Task: estimate the DFT-PBEsol result for Mg$_4$Ti$_2$O$_3$N$_3$ (P$\bar{3}$m1).
Answer: volume 9.4 Å^3/atom

Q: What does DFT (r2SCAN) give for ScZnAlGe2 (P3m1)?
A: The number of 3d electrons per scandium atom in filled states is 1.8, the centroid of the occupied Sc 3d PDOS (E$_F$ = 0) is -2.63 eV, the number of 3d electrons per zinc atom in filled states is 9.9, the centroid of the occupied Zn 3d PDOS (E$_F$ = 0) is -7.96 eV, the number of 3p electrons per aluminum atom in filled states is 2.0 and the centroid of the occupied Al 3p PDOS (E$_F$ = 0) is -5.25 eV.

Task: estimate the hybrid DFT (HSE06) result for GeSiTe$_3$ (P2$_1$/c).
Answer: calculated minimum direct band gap 1.74 eV and calculated SOC-corrected band gap 1.62 eV

Task: estimate the PET-OMat-S (machine-learned potential) result for CaHgSn (P6$_3$mc).
Answer: ΔE$_f$ -0.52 eV per atom

Task: estimate the rev-vdW-DF2 result for OF2 (Aea2).
Answer: volume 15.9 Å^3/atom

Q: What does DFT (r2SCAN) give for LaSc2Ge4 (Immm)?
A: The stiffness coefficient c$_{44}$ is 30.4 GPa, the stiffness coefficient c$_{55}$ is 31.4 GPa and the stiffness coefficient c$_{66}$ is 66.6 GPa.

Task: estimate the DFT (r2SCAN) result for HfNiGe (F$\bar{4}$3m).
Answer: B/G 1.69, P-wave velocity V$_P$ 5.19 km s⁻¹, speed of sound (transverse waves) 2.98 km s⁻¹, average acoustic velocity 3.31 km s⁻¹, Debye characteristic temperature 388 K and minimum phonon thermal conductivity 0.96 W/mK

Task: estimate the PBEsol0 result for a neutral F vacancy (next to 8 F, 2 La, 1 Na and 1 Sr) in NaSrLaF6 (P3) (27-atom cell).
Answer: calculated max. energy gap near E$_F$ 6.626 eV, calculated HOMO-LUMO energy gap ΔE$_{HL}$ 2.377 eV, net μ$_{spin}$ per cell 1 μB and largest on-site spin moment 0.061 μB

Q: What does DFT (r2SCAN) give for TcMn$_2$B (Pnma)?
A: The largest atom-resolved magnetic moment is 2.76 μB, the saturation magnetisation μ_0M_s is 0.00 T, the absolute DOS spin polarization at E$_F$ is 0.00 % and the energy by which FM order is favored over the best competing order is -264 meV per magnetic atom.

Task: estimate the r2SCAN+rVV10 result for Ga$_2$BiAs (I$\bar{4}$2d).
Answer: N_4s(E$_F$) of Ga in states/(eV·Ga atom) 0.00, N_4p(E$_F$) of Ga in states/(eV·Ga atom) 0.001, N_6s(E$_F$) of Bi in states/(eV·Bi atom) 0.00, N_6p(E$_F$) of Bi in states/(eV·Bi atom) 0.002, N_4s(E$_F$) of As in states/(eV·As atom) 0.00 and N_4p(E$_F$) of As in states/(eV·As atom) 0.002

Q: What does HSE06 + spin-orbit coupling give for conduction electrons in Mg$_3$PtO$_2$(BO$_3$)$_2$ (C2/m) (remark: The electrons are so heavy that they may hop rather than move in bands, which the calculation assumes)?
A: The Seebeck coefficient at room temperature and a carrier concentration of 1e+18 cm⁻³ is -789 μV K⁻¹, the Seebeck coefficient at room temperature and a carrier concentration of 1e+19 cm⁻³ is -591 μV K⁻¹, the Seebeck coefficient at room temperature and a carrier concentration of 1e+20 cm⁻³ is -392 μV K⁻¹ and the Seebeck coefficient at room temperature and a carrier concentration of 1e+21 cm⁻³ is -194 μV K⁻¹.

Q: What does r2SCAN+U give for FeP$_2$O$_7$ (C2/m)?
A: The calculated band gap is 0.72 eV.

Task: estimate the G0W0@HSE06 result for K4Nb6O17 (Pna21) (on the r2SCAN structure).
Answer: calculated band gap 5.11 eV
As measured, it has a band gap of 3.3 eV.

Task: estimate the N12 result for HfZrS2Se2 (Cm) (+3% uniaxial strain along [010], other dimensions held).
Answer: calculated band gap 0.74 eV

Q: What does r2SCAN+rVV10 with HSE06 band edges give for the Pt$_2$Si(100) [I4/mmm]/KAlF$_4$(102) [P4/mbm] contact (remark: this method failed a lab check: a barrier's change between two metals on one substrate)?
A: The Schottky barrier Φ$_n$ is 3.80 eV and the Schottky barrier Φ$_p$ is 5.89 eV.

Q: What does DFT (r2SCAN) give for SrMg2RhGa (P4/mmm)?
A: The number of 4d electrons per rhodium atom in filled states is 8.8, the centroid of the occupied Rh 4d PDOS (E$_F$ = 0) is -2.75 eV, the number of 4s electrons per gallium atom in filled states is 1.5, the centroid of the occupied Ga 4s PDOS (E$_F$ = 0) is -6.23 eV, the number of 4p electrons per gallium atom in filled states is 2.9 and the centroid of the occupied Ga 4p PDOS (E$_F$ = 0) is -2.19 eV.

Task: estimate the r2SCAN+rVV10 result for Cs3La2BiSe6 (C2/m).
Answer: number of 5p electrons per cesium atom in filled states 6.0, band center ε_5p − E$_{VBM}$ of occupied Cs states -7.93 eV, number of 5d electrons per lanthanum atom in filled states 1.7, number of 4f electrons per lanthanum atom in filled states 0.2, band center ε_4f − E$_{VBM}$ of occupied La states -0.55 eV and number of 6s electrons per bismuth atom in filled states 2.0

Task: estimate the a dielectric-dependent hybrid + spin-orbit coupling result for the K$_{0.5}$Ag$_{0.5}$Ta$_{0.75}$Nb$_{0.25}$O$_3$/Ba$_{0.5}$Pb$_{0.5}$TiO$_3$ heterojunction, pseudomorphic on SrTiO$_3$(001) (remark: this method failed a lab check: barrier for electrons).
Answer: band offset CBM(Ba$_{0.5}$Pb$_{0.5}$TiO$_3$) − CBM(K$_{0.5}$Ag$_{0.5}$Ta$_{0.75}$Nb$_{0.25}$O$_3$) 0.037 eV

Q: What does r2SCAN+rVV10 give for PrGdCl3 (C2/m)?
A: The separation of the two highest valence bands in the VBM spin channel is 0.14 eV.

Task: estimate the hybrid DFT (HSE06) result for sulfur at the fluorine position (S$_{F}$) in LiAsF$_6$ (R$\bar{3}$) (remark: further charges may be stable).
Answer: (2+/3+) level relative to the valence band maximum 2.75 eV, (2+/3+) level's depth below the conduction band minimum 5.63 eV, (+/2+) level relative to the valence band maximum 2.75 eV, (+/2+) level's depth below the conduction band minimum 5.63 eV, (0/+) level relative to the valence band maximum 3.94 eV and (0/+) level's depth below the conduction band minimum 4.44 eV

Q: What does r2SCAN shifted to the HSE06 gap give for AgSiTeO$_6$ (C2/c)?
A: The RI at 589 nm (along b) is 2.68, the refractive index at 589 nm in a direction 36° from the a axis is 3.00 and the principal index of refraction at λ = 589 nm with vibration direction 39° from c is 3.79.

Task: estimate the DFT (r2SCAN) result for Mg2Pd9Au (P4/mmm).
Answer: stiffness coefficient c$_{11}$ 188 GPa, stiffness coefficient c$_{12}$ 140 GPa, stiffness coefficient c$_{13}$ 137 GPa, stiffness coefficient c$_{33}$ 188 GPa, stiffness coefficient c$_{44}$ 69.8 GPa and stiffness coefficient c$_{66}$ 70.1 GPa

Task: estimate the hybrid DFT (HSE06) result for tin at the arsenic position (Sn$_{As}$) in B$_3$As$_2$Sb (I$\bar{4}$m2) (1 of 10 replaced) (remark: doubtful: it includes the strain energy of another functional's geometry).
Answer: substitutional energy 2.06 eV

Q: What does DFT (r2SCAN) give for NaAg$_2$InF$_6$ (P2$_1$/c)?
A: The principal component of the electric field gradient at the sodium site is -0.34 ×10²¹ V/m², the η$_Q$(Na) is 0.42, the absolute value of the nuclear quadrupole coupling constant of sodium is 0.860 MHz, the position of the highest-frequency peak in the sodium NQR spectrum is 0.442 MHz, the principal component of the electric field gradient at the silver site is -3.21 ×10²¹ V/m² and the η$_Q$(Ag) is 0.72.